the ReSi/Si(111) metal-semiconductor junction, with Ca segregated at the interface was studied in r²SCAN with HSE06 band edges (remark: this method failed its lab check), where its electron barrier equals 0.46 eV and its hole barrier equals 0.66 eV.
Bi on ZnTe(001) was studied in r²SCAN with HSE06 band edges (remark: this method failed a lab check: a barrier's change between two contacts on one III–V crystal; this method failed a lab check: a barrier's change between two nitrides or other such compounds on Si or Ge), where its electron barrier equals 1.43 eV and its hole barrier equals 0.525 eV.
Within r²SCAN+rVV10 with HSE06 band edges, P6/mmm MgB2(10-10) on P-4m2 InGaAs2(112) [zincblende (110)] (remark: this method failed a lab check: a barrier's change between two metals on one substrate) is found to have an electron barrier of -0.01 eV and a hole barrier of 0.57 eV.
Within DFT (r2SCAN), O on an interstitial site at the C54-TiSi2(010)/Si(001) interface (1.35×10¹⁴/cm²) (remark: an idealized interface; this method failed its lab check) is found to have an electron barrier of 0.26 eV and a hole barrier of 0.52 eV.